{"compound": "NpTeI", "space_group": "Pmmn", "method": "r2SCAN+rVV10", "in-plane m_e* [m₀]": 2.8, "electron DOS effective mass [m₀]": 4.3, "CB effective density of states at 300 K [per cm³]": 2.2e+20, "ΔE to next CB (same spin) [eV]": 0.00, "separation between the spin-up and spin-down conduction band minima [eV]": 0.05, "m_h* [m₀]": 1.0}
{"compound": "TaTe2Cl2", "space_group": "C2/m", "method": "r2SCAN+rVV10", "in-plane m_e* [m₀]": 0.58, "electron DOS effective mass [m₀]": 1.9, "CB effective density of states at 300 K [per cm³]": 6.4e+19, "energy separation to the next conduction band [eV]": 1.33, "m_h* [m₀]": 1.5, "hole mass m_h along the layers [m₀]": 2.4}